Simulation summary

Calculations on an isolated In solute atom in δ-tantalum mononitride [Fm-3m, no. 225] with r2SCAN meta-GGA (remark: it replaces Ta) yield a ΔH_sol at saturation of 1.62 eV and a volume change of 9.0 Å³ per solute atom. Calculations on In0.3125Ga0.6875As/AlAs on GaAs(110) with HSE06 with spin–orbit coupling yield a conduction band offset of AlAs with respect to In0.3125Ga0.6875As of 0.331 eV, a valence band offset of In0.3125Ga0.6875As with respect to AlAs of 0.736 eV, a theoretical energy gap of In0.3125Ga0.6875As of 0.901 eV and a theoretical energy gap of AlAs of 1.969 eV. With r2SCAN meta-GGA, we obtain for AsIrLa [I41md, no. 109] a real part of the dielectric function at 633 nm of 5.9 and an imaginary part of the dielectric function at 633 nm of 18. Calculations on AgF4OV [P21/c, no. 14] with r2SCAN with spin–orbit coupling (remark: The holes are so heavy that they may hop rather than move in bands, which the calculation assumes) yield an intrinsic Seebeck coefficient at 900 K of 752 uV/K. Calculations on the (111) face of InO14Pb3Ru4 [C2, no. 5] with r2SCAN meta-GGA yield a γ_surf of 1.06 J m⁻². Calculations on Cs2Au3H6 [C2/m] with r2SCAN meta-GGA yield a lightness (L*) of 44, a CIE a* of 10, a CIELAB b* (+ yellow, − blue) of -14 and a C* (CIELAB color) of 17. Calculations on Cr32N3 [P2/m, no. 10] with r2SCAN meta-GGA yield an orbital-resolved DOS at EF for Cr 3d (eV⁻¹ per Cr atom) of 0.36 and an orbital-resolved DOS at EF for N 2p (eV⁻¹ per N atom) of 0.072. Calculations on PdPt15Zn4 [P4/mmm, no. 123] with r2SCAN meta-GGA yield a plasma frequency of 4.89 eV, a root-mean-square Fermi velocity of 4.04 ×10⁵ m/s, a ρ·λ of 9.34 ×10⁻¹⁶ Ω m², a plasma frequency along the direction where it is lowest of 4.38 eV, a largest intraband plasma frequency of 5.12 eV and a best-axis ρλ of 8.43 ×10⁻¹⁶ Ω m².